DFT results

crystal & space group & functional & result \\
\hline
Ni-Pd compound NiPd & C2/m & PBEsol & minority-spin electron-phonon coupling constant λ 0.47; minority-spin transport electron-phonon coupling constant 0.51 \\
ScGa2 & Imma & r²SCAN & electron-phonon coupling strength 0.42; share of the total EPC constant due to the three lowest-frequency phonon branches 22 %; superconducting transition temperature 0.43 K; anisotropic T_c 0.58 K; Tc (McMillan) 0.50 K; T_c^AD 0.50 K \\
Ag-Au compound Ag2Au3 & I4/mmm & r²SCAN & electron-phonon coupling strength 0.20; share of the total EPC constant due to the three lowest-frequency phonon branches 29 %; superconducting transition temperature 0.00 K; anisotropic T_c 0.00 K; renormalized Sommerfeld coefficient γ_0(1 + λ_ep) 3.7 mJ/(K² mol of formula units); total DOS at the Fermi level (both spins) 0.26 per eV per atom \\
Ca-Pd-Ga compound Ca3Pd2Ga2 & Pbcm & PBEsol & electron-phonon coupling strength 0.26; share of the total EPC constant due to the three lowest-frequency phonon branches 9 %; superconducting transition temperature 0.00 K; anisotropic T_c 0.00 K; renormalized Sommerfeld coefficient γ_0(1 + λ_ep) 9.2 mJ/(K² mol of formula units); total DOS at the Fermi level (both spins) 0.44 per eV per atom \\